r2SCAN meta-GGA run on Sc2S3 (C2/m), -0.75% uniaxial strain along [010] finished: longest distance from Sc to its first shell of neighbours = 2.726 Å, mean transverse strain = 0.181 %